ordered PbSe₀.₇₅Te₀.₂₅ (C2/m) / DFT-PBEsol / unit cell volume (16 atoms) 472.1 Å³
Cd6S4SeTe (P3m1) / AM05 / unit cell volume (Z = 1) 325.0 Å³ / volume per atom 27.08 Å³
intermetallic W₃Mo (P2/m) / EAM (force field) / unit cell volume 63.49 Å³ / number of formula units Z 1
WCl6 (R-3) / r²SCAN+D4 / unit cell volume (hexagonal axes, Z = 3) 545.6 Å³